Computed values

At the r2SCAN+U level, a (10-14)-oriented CrMoF6 surface in R-3 (F-terminated, with F and CrMoF2 beneath) shows an outer atoms move out from slab middle (F) of -0.19 Å. According to DFT (r2SCAN), Ti6Sn2C in Fm-3m has a reflectance (450 nm) of 44 %, a reflectance (550 nm) of 52 %, a reflectance (633 nm) of 46 % and a reflectance (650 nm) of 46 %.